Simulation summary

| Crystal | Symmetry | Functional | Unit-cell volume [Å³] | Number of atoms in the cell |
|---|---|---|---|---|
| ordered Pd2Si0.5Ge0.5 | P-6m2, #187 | RPBE | 91.42 | 6 |